non-crystalline Hf–Si–Zr–Al–O (14.3 at.% Hf, 8.1 at.% Si, 7.8 at.% Zr, 3.7 at.% Al and 66 at.% O); r2SCAN+rVV10 (remark: a learned potential made the glass); mass density: 6.13 g/cm3
Li₃Ca₂PaSe₆ (space group C2/m, No. 12); r2SCAN; m_h* (9° from c*): 1.2 m₀; hole effective mass m_h* at 9° from [100]: 1.8 m₀; hole effective mass along the b axis: 1.8 m₀
Tl₂NpS₂Cl₂ (space group C2/m, No. 12); r2SCAN+rVV10; convex hull distance ΔE_hull: 68 meV per atom; cohesive energy per atom: 4.05 eV per atom; ρ: 6.28 g/cm3; formation enthalpy with spin-orbit coupling: -1.368 eV per atom
C4H5N3O2 (space group P1), at 4 GPa; r2SCAN+D3(BJ)-ATM (remark: doubtful); conduction-band effective mass: 2.45 m₀
Heusler Co₂FeSi; PBEsol; average volume per atom: 11 Å^3/atom
Sc₄SbS₂ (space group Cmcm, No. 63); r2SCAN, intrinsic part, bands filled at 300 K; unconventional spin Hall conductivity (r²SCAN, spin polarisation along the spin flow): 24 ħ/e S/cm; spin Hall conductivity (r2SCAN): -54 ħ/e S/cm
Cs₂AgNbTe₄ (space group Fddd, No. 70), u: 4.2, double counting: fixed, bands: pbesol, kelvin: 600; PBEsol+DMFT at 600 K with U = 4.2 eV and a fixed double counting; magnetic-ion contribution to the states at the poorer edge of the DMFT gap (0 if there is no gap or a wide band sets it): 0.00 %
Sc2TeSe2 (space group Immm); r2SCAN+rVV10; average QTAIM charge of Sc: 1.77 e; average QTAIM charge of Te: -1.12 e; average QTAIM charge of Se: -1.21 e